Simulation summary

r2SCAN+rVV10 run on Ba₂GeSb₄S₁₀ (space group P4₂/mbc, No. 135) finished: single-axis rms displacement u_rms (Ba, 298 K) = 0.125 Å, single-axis rms displacement u_rms (Ge, 298 K) = 0.107 Å, single-axis rms displacement u_rms (Sb, 298 K) = 0.123 Å, single-axis rms displacement u_rms (S, 298 K) = 0.124 Å
DFT (r2SCAN) run on Cu3GeO2(PO4)2 (space group P21/m) finished: single-axis rms displacement u_rms (Cu, 298 K) = 0.094 Å, single-axis rms displacement u_rms (Ge, 298 K) = 0.070 Å, single-axis rms displacement u_rms (P, 298 K) = 0.069 Å, single-axis rms displacement u_rms (O, 298 K) = 0.097 Å
DFT (r2SCAN) run on AgBiF₄ (space group P4/mmm, No. 123) finished: single-axis rms displacement u_rms (Ag, 298 K) = 0.119 Å, single-axis rms displacement u_rms (Bi, 298 K) = 0.096 Å, single-axis rms displacement u_rms (F, 298 K) = 0.128 Å
DFT (r2SCAN) run on Hf₂NbC₃ (space group P-3m1, No. 164) finished: single-axis rms displacement u_rms (Hf, 298 K) = 0.047 Å, single-axis rms displacement u_rms (Nb, 298 K) = 0.055 Å, single-axis rms displacement u_rms (C, 298 K) = 0.058 Å
r2SCAN+rVV10 run on Ba₆TeSe₃S₂ (space group C2/m, No. 12) finished: single-axis rms displacement u_rms (Ba, 298 K) = 0.105 Å, single-axis rms displacement u_rms (Te, 298 K) = 0.102 Å, single-axis rms displacement u_rms (Se, 298 K) = 0.107 Å, single-axis rms displacement u_rms (S, 298 K) = 0.111 Å
DFT (r2SCAN) run on Ca₂GaSbO₆ (space group P2₁/c, No. 14) finished: single-axis rms displacement u_rms (Ca, 298 K) = 0.079 Å, single-axis rms displacement u_rms (Ga, 298 K) = 0.060 Å, single-axis rms displacement u_rms (Sb, 298 K) = 0.051 Å, single-axis rms displacement u_rms (O, 298 K) = 0.078 Å
r2SCAN+U run on CuCrSbO₆ (space group P4₂nm, No. 102) finished: single-axis rms displacement u_rms (Cu, 298 K) = 0.057 Å, single-axis rms displacement u_rms (Cr, 298 K) = 0.056 Å, single-axis rms displacement u_rms (Sb, 298 K) = 0.053 Å, single-axis rms displacement u_rms (O, 298 K) = 0.073 Å
DFT (r2SCAN) run on K₂Ag₄S₃ (space group C2/m, No. 12) finished: single-axis rms displacement u_rms (K, 298 K) = 0.147 Å, single-axis rms displacement u_rms (Ag, 298 K) = 0.172 Å, single-axis rms displacement u_rms (S, 298 K) = 0.139 Å
DFT (r2SCAN) run on Y₂Cr₂C₃ (space group C2/m, No. 12) finished: single-axis rms displacement u_rms (Y, 298 K) = 0.066 Å, single-axis rms displacement u_rms (Cr, 298 K) = 0.061 Å, single-axis rms displacement u_rms (C, 298 K) = 0.077 Å
DFT (r2SCAN) run on LiEu₂(CN₂)I₃ (space group Fd-3m, No. 227) finished: single-axis rms displacement u_rms (Li, 298 K) = 0.176 Å, single-axis rms displacement u_rms (Eu, 298 K) = 0.119 Å, single-axis rms displacement u_rms (C, 298 K) = 0.105 Å, single-axis rms displacement u_rms (N, 298 K) = 0.117 Å, single-axis rms displacement u_rms (I, 298 K) = 0.131 Å
DFT (r2SCAN) run on barium carbonate (space group C2/c, No. 15) finished: single-axis rms displacement u_rms (Ba, 298 K) = 0.105 Å, single-axis rms displacement u_rms (C, 298 K) = 0.110 Å, single-axis rms displacement u_rms (O, 298 K) = 0.143 Å
r2SCAN+rVV10 run on Er(OH)2Cl (space group P21/m) finished: single-axis rms displacement u_rms (Er, 298 K) = 0.078 Å, single-axis rms displacement u_rms (O, 298 K) = 0.087 Å, single-axis rms displacement u_rms (H, 298 K) = 0.159 Å, single-axis rms displacement u_rms (Cl, 298 K) = 0.104 Å
DFT (r2SCAN) run on SrCr2As2 (space group I4/mmm) finished: single-axis rms displacement u_rms (Sr, 298 K) = 0.105 Å, single-axis rms displacement u_rms (Cr, 298 K) = 0.097 Å, single-axis rms displacement u_rms (As, 298 K) = 0.096 Å
r2SCAN+rVV10 run on ErHCl (space group R-3m) finished: single-axis rms displacement u_rms (Er, 298 K) = 0.086 Å, single-axis rms displacement u_rms (H, 298 K) = 0.142 Å, single-axis rms displacement u_rms (Cl, 298 K) = 0.102 Å
r2SCAN+U run on BiNiB₃O₇ (space group Aem2, No. 39) finished: single-axis rms displacement u_rms (Bi, 298 K) = 0.070 Å, single-axis rms displacement u_rms (Ni, 298 K) = 0.060 Å, single-axis rms displacement u_rms (B, 298 K) = 0.061 Å, single-axis rms displacement u_rms (O, 298 K) = 0.065 Å
DFT (r2SCAN) run on orthorhombic barium germanate finished: single-axis rms displacement u_rms (Ba, 298 K) = 0.103 Å, single-axis rms displacement u_rms (Ge, 298 K) = 0.087 Å, single-axis rms displacement u_rms (O, 298 K) = 0.117 Å
DFT (r2SCAN) run on AgMg₂F₅ (space group Cmcm, No. 63) finished: single-axis rms displacement u_rms (Ag, 298 K) = 0.128 Å, single-axis rms displacement u_rms (Mg, 298 K) = 0.088 Å, single-axis rms displacement u_rms (F, 298 K) = 0.111 Å
DFT (r2SCAN) run on Cu₂TiS₃ (space group C2/m, No. 12) finished: single-axis rms displacement u_rms (Cu, 298 K) = 0.128 Å, single-axis rms displacement u_rms (Ti, 298 K) = 0.091 Å, single-axis rms displacement u_rms (S, 298 K) = 0.091 Å
DFT (r2SCAN) run on praseodymium pentaphosphide (space group P2₁/m, No. 11) finished: single-axis rms displacement u_rms (Pr, 298 K) = 0.086 Å, single-axis rms displacement u_rms (P, 298 K) = 0.092 Å
DFT (r2SCAN) run on Ag₂MgSnS₄ (space group I-4, No. 82) finished: single-axis rms displacement u_rms (Ag, 298 K) = 0.185 Å, single-axis rms displacement u_rms (Mg, 298 K) = 0.130 Å, single-axis rms displacement u_rms (Sn, 298 K) = 0.112 Å, single-axis rms displacement u_rms (S, 298 K) = 0.129 Å
DFT (r2SCAN) run on Pu2(CN2)3 (space group C2/m) finished: single-axis rms displacement u_rms (Pu, 298 K) = 0.077 Å, single-axis rms displacement u_rms (C, 298 K) = 0.092 Å, single-axis rms displacement u_rms (N, 298 K) = 0.105 Å
DFT (r2SCAN) run on NdCrGe3 (space group P63/mmc) finished: single-axis rms displacement u_rms (Nd, 298 K) = 0.094 Å, single-axis rms displacement u_rms (Cr, 298 K) = 0.080 Å, single-axis rms displacement u_rms (Ge, 298 K) = 0.084 Å
DFT (r2SCAN) run on SrMnN₂ (space group P2₁/c, No. 14) finished: single-axis rms displacement u_rms (Sr, 298 K) = 0.101 Å, single-axis rms displacement u_rms (Mn, 298 K) = 0.086 Å, single-axis rms displacement u_rms (N, 298 K) = 0.113 Å
DFT (r2SCAN) run on K₂Cd(CO₃)₂ (space group R-3m, No. 166) finished: single-axis rms displacement u_rms (K, 298 K) = 0.131 Å, single-axis rms displacement u_rms (Cd, 298 K) = 0.104 Å, single-axis rms displacement u_rms (C, 298 K) = 0.103 Å, single-axis rms displacement u_rms (O, 298 K) = 0.134 Å